Calculations on monoclinic Ge2La6SnTe3 (space group C2/m, no. 12) with r²SCAN+rVV10 yield a unit cell volume (Z = 2) of 800.9 Å³. With r2SCAN meta-GGA, we obtain for tetragonal CaF2I2Rb2 (space group I4/mmm, no. 139) a cell volume V (Z = 2) of 412.6 Å³. Calculations on monoclinic Dy2K3PrTe6 (space group C2/m, no. 12) with r²SCAN+rVV10 yield a cell volume V (24 atoms) of 855.6 Å³ and a volume per atom of 35.65 Å³. Calculations on orthorhombic O9ReW2 (space group Cmmm, no. 65) with DFT (PBEsol) yield a conventional cell volume of 358.8 Å³ and a number of formula units Z of 2.